Simulation summary

compound, space group, theory, vibrational entropy (50 K) [J/(mol K)], vibrational entropy (100 K) [J/(mol K)], vibrational entropy (200 K) [J/(mol K)], vibrational entropy (298 K) [J/(mol K)], vibrational entropy (600 K) [J/(mol K)], vibrational entropy (1000 K) [J/(mol K)], expt.
PdBe5, F-43m, DFT (r2SCAN), 1.8, 12.6, 45.6, 81.0, 165.0, 236.4, -
Rb2PtH6, Fm-3m, DFT (r2SCAN), 39.6, 83.7, 141.3, 182.7, 279.9, 370.8, -
Ca(OH)2, C2/c, DFT (r2SCAN), 3.5, 17.0, 50.5, 79.5, 143.5, 196.0, "Ca(OH)2 (portlandite, P-3m1): standard entropy 83.4 J/(mol K) (298.15 K)"
Sr2Fe3O3S2, Pbam, DFT (r2SCAN), 24, 84, 197, 281, 444, 568, -
Pb2VO2F5, P-1, DFT (r2SCAN), 41, 104, 212, 292, 450, 573, -
Ti5P3, P6_3/mcm, DFT (r2SCAN), 7.2, 38.4, 118.4, 182.4, 312.0, 411.2, -
Y3ScS6, P2_1/m, DFT (r2SCAN), 20, 80, 199, 286, 452, 578, -
Ca4Al2Si2O11, C2, DFT (r2SCAN), 11, 63, 196, 315, 585, 811, -